SrAl2Si2 (space group P-3m1)
functional: DFT-r2SCAN
ΔH_f: -0.36 eV atom⁻¹

rock-salt strontium sulphide (space group Fm-3m)
functional: DFT-PBE
ΔH_f: -2.14 eV atom⁻¹
experiment: formation enthalpy = -452.7 kJ/mol (cubic, 298 K)

CaHfO3 (space group Cmcm)
functional: r²SCANh
ΔH_f: -3.60 eV atom⁻¹
experiment: CaHfO3 (Pnma): formation enthalpy = -433 kcal/mol (298 K)

monoclinic manganese metagermanate
functional: r²SCAN+U
ΔH_f: -2.00 eV atom⁻¹

WTcCl7 (space group C2/m)
functional: r²SCAN+U+rVV10
ΔH_f: -1.00 eV atom⁻¹

BaAlGeH (space group P3m1)
functional: PET-OMAD-S (machine-learned potential)
ΔH_f: -0.55 eV atom⁻¹

Mn4AsBr5 (space group C2)
functional: r²SCAN+U+rVV10
ΔH_f: -0.91 eV atom⁻¹

GeTiO4 (space group Cmmm)
functional: DFT-PBE
ΔH_f: -2.30 eV atom⁻¹